First-principles data

Crystal, Space group, Case, Method, Share of the lattice thermal conductivity that is tunnelling between modes at 300 K by the Boltzmann equation in a learned potential [%], Share of the heat-carrying phonons' scattering that is by four-phonon collisions at 300 K by the Boltzmann equation in a learned potential [%], Free path beyond which half of the heat is carried at 300 K by the Boltzmann equation in a learned potential [nm], Lattice thermal conductivity along a at 300 K by the Boltzmann equation in a learned potential [W/(m K)], Lattice thermal conductivity along b at 300 K by the Boltzmann equation in a learned potential [W/(m K)], Lattice thermal conductivity along c at 300 K by the Boltzmann equation in a learned potential [W/(m K)]
HfGeO₄, "I4₁/a, no. 88", temperature: 300, "Boltzmann equation in PET-MAD, on a structure that the potential relaxed and DFT didn't", 2.86, 2.4, 51.7, 13.80, 13.80, 8.21
InGaP₂, "R3m, no. 160", temperature: 300, "Boltzmann equation in PET-MAD, on a structure that the potential relaxed and DFT didn't", 0.00, 19.0, 279.8, 34.82, 34.82, 29.14
ZnAlRhO₄, "Imma, no. 74", temperature: 300, "Boltzmann equation in PET-MAD, on a structure that the potential relaxed and DFT didn't", 0.96, 5.0, 161.7, 31.94, 36.54, 35.93
Cs₃Mo₂N₅, "R3̄c, no. 167", temperature: 300, "Boltzmann equation in PET-MAD, on a structure that the potential relaxed and DFT didn't", 50.98, 16.9, 1.6, 0.62, 0.62, 1.21